Simulation summary

According to r²SCAN, triclinic Ca$_{5}$Sr$_{4}$Ba$_{3}$ in P-1 has a distance between the nearest barium and calcium atoms of 3.63 angstrom, a Ca–Ca nearest-neighbor distance of 3.79 angstrom, a Sr–Sr nearest-neighbor distance of 3.81 angstrom and a distance between the nearest barium and strontium atoms of 4.17 angstrom.